Crystal  Symmetry  Case  Functional  Remark  Result
UHSI  R3m  -  r²SCAN+rVV10  -  site moments (U) 1.67 μB; site moments (S) -0.06 μB; site moments (I) -0.04 μB
fergusonite YTaO4  C2/c  antisite Ta on the Y sublattice  r²SCAN with HSE06 band edges  -  unpaired electrons (charge +2) 0.00; unpaired electrons (charge +1) 1; unpaired electrons (charge -1) 1; unpaired electrons (charge -2) 0.00; unpaired electrons (charge -4) 0.00
CaV1.75Al0.25O4  P21/c  random alloy  r²SCAN+U  -  mean sizes of spin moments in atomic spheres (V) 1.50 μB
RbAlF4  P4/mmm  p-type transport  r²SCAN with spin–orbit coupling  The holes are so heavy that they may hop rather than move in bands, which the calculation assumes  highest power factor over relaxation time (300 K) 23 ×10¹⁰ W/(m K² s); highest power factor over relaxation time (600 K) 31 ×10¹⁰ W/(m K² s); highest power factor over relaxation time (900 K) 34 ×10¹⁰ W/(m K² s)